Simulation summary

Task: estimate the DFT-r2SCAN result for tetragonal CrGeON in P4/mmm, tetragonal.
Answer: computed E_gap 0.00 eV